Computed values

[r2SCAN] LuIrGe₂ (space group #63): volume of the conventional unit cell = 300.5 Å³, number of atoms in the cell = 16